| crystal | space group | case | theory | remark | result |
|---|---|---|---|---|---|
| Au2InSnSb2 | R3m | - | OFR2 | doubtful: it relaxed to a cell whose proportions differ from the given one's by over 8% | DOS within ~0.2 eV of EF 0.404 states/eV per atom |
| YAgSn | P63mc | - | PBEsol | - | DOS within ~0.2 eV of EF 0.180 states/eV per atom |
| AgAuPdSn | F-43m | (110) surface, 4.6 Å film | HSE06 | doubtful | DOS within ~0.2 eV of EF 0.348 states/eV per atom |
| ordered GdAs0.2Sb0.8 | I4/mmm | using the Y5AsSb4 cell parameters | PBEsol | - | DOS within ~0.2 eV of EF 0.146 states/eV per atom; spin polarization ratio near the Fermi energy 17.19 %; highest spin moment of any atom 6.794 μ_B |
| PdRh2Pt | I-4m2 | - | r²SCAN+SOC | - | DOS within ~0.2 eV of EF 1.580 states/eV per atom; average vF 3.034 10⁵ m/s |
| Fe5Co2 | R-3m | (10-11)-oriented surface, thickness t = 10.1 Å | vdW-DF2 | - | DOS within ~0.2 eV of EF 0.918 states/eV per atom; spin polarization ratio near the Fermi energy -20.66 %; highest spin moment of any atom 2.779 μ_B |
| SbSe | Imm2 | - | HSE06+D3(BJ) | doubtful: the k-mesh, or the interpolation on it, may be too coarse | DOS within ~0.2 eV of EF 0.017 states/eV per atom |
| HfZrW2Ge2 | I4mm | - | PBEsol | - | DOS within ~0.2 eV of EF 0.474 states/eV per atom; Voigt–Reuss–Hill shear modulus 44.97 GPa; Hill-averaged Young's modulus 124.7 GPa; elastic modulus C11 199.2 GPa; elastic modulus C12 195.2 GPa; elastic modulus C13 130.4 GPa |